Computed values

crystal & symmetry & method & remark & result \\
\hline
Ca3Ni2Sn3 & Cmcm & DFT (r2SCAN) & - & imaginary dielectric function ε2 (interband only) at 3 eV 9.1; imaginary dielectric function ε2 (interband only) at 5 eV 6.5 \\
tetragonal Pd8Sb & #139 & DFT (r2SCAN) & metallic, and in good metals electrons carry most of the heat & bulk-to-shear modulus ratio 4.99; longitudinal sound velocity vL 4.38 km s⁻¹; speed of sound (transverse waves) 1.74 km s⁻¹; Debye-averaged speed of sound 1.98 km s⁻¹; Debye temperature TD 236 K; theoretical minimum κL 0.71 W/mK \\
rhombohedral KAg2PCl6 & #146 & r2SCAN+D3(BJ) & - & orientationally averaged effective hole mass (harmonic average) 1.393 mₑ \\
monoclinic La7Rh2Te2 & #8 & DFT (r2SCAN) & - & La–Rh nearest-neighbor distance 2.84 Å; La–Te nearest-neighbor distance 3.31 Å \\